Computed values

cubic K(100)/hexagonal ZnO(10-10) Schottky contact by r2SCAN+rVV10 with HSE06 band edges (remark: this method failed a lab check: a barrier's change between two metals on one substrate) -> n-type barrier height -0.277 eV, p-type barrier height 2.80 eV
CaSn3 (100) surface [No. 221], terminated by half a plane of Sn, with CaSn beneath by r2SCAN -> γ_surf 0.60 J m-2
cubic ZnSe(100)/tetragonal HfO2(001) heterojunction by r2SCAN+rVV10 with HSE06 band edges -> valence band offset Ev(ZnSe) − Ev(HfO2) 3.69 eV, conduction band offset Ec(ZnSe) − Ec(HfO2) -0.275 eV
BaCr(PO4)2 [No. 12] by r2SCAN -> E_above_hull 0.0 meV per atom, cohesive energy 5.55 eV/atom, volumetric mass density 3.97 g cm⁻³
ordered Mg0.75Zn0.25O [No. 215] by r2SCAN -> ωLO,max 690 cm⁻¹
CaPtAs [No. 109] by r2SCAN -> ρλ along the worst axis 30.0 ×10⁻¹⁶ Ω m²
GeSb4Te4 [No. 164] by r2SCAN+rVV10 -> electronic density of states at the Fermi level N(EF) 0.033 per eV per atom
Y4SiS3 [No. 139] by r2SCAN -> ρλ along the worst axis 23.5 ×10⁻¹⁶ Ω m²
In4Bi [No. 64] by r2SCAN+rVV10 -> plasma frequency 6.19 eV, Fermi velocity vF (rms) 9.97 ×10⁵ m/s, product of electrical resistivity ρ and carrier mean free path λ 13.5 ×10⁻¹⁶ Ω m², minimum plasma frequency 5.74 eV, maximum plasma energy ħω_p 6.60 eV, ρ × λ (best axis) 12.0 ×10⁻¹⁶ Ω m²
Ir3Rh [No. 123] by BEEF-vdW -> average DOS within approximately ±0.2 eV of the Fermi level 1.107 states/eV per atom, avg. Fermi velocity vF 5.228 10⁵ m/s
YScAl2O6 [No. 15] by r2SCAN -> net magnetization 0.00 μ_B/atom
Ba10Gd2Y3Cu15O35 [P2/m] by r2SCAN -> E_form -2.05 eV/atom
Zr4RhPt [No. 97] by r2SCAN -> E_form -0.71 eV/atom
hexagonal Hf2S(10-10) deposited on trigonal BiPO4(0001) by r2SCAN+rVV10 -> shortest interfacial contact distance 2.00 Å, dipole potential step across the interface -0.35 eV
weberite Na2NiCrF7, (001) biaxial strain, ε∥ = -1.5%, ε⊥ = 0 by PBEsol (remark: doubtful) -> harmonic mean of the directional hole effective masses 5.986 mₑ
ordered CdSe0.5S0.5 [No. 122] by r2SCAN+SOC -> ΔSO 0.21 eV, valence-band spin splitting 0.00 meV, conduction-band spin splitting 0.00 meV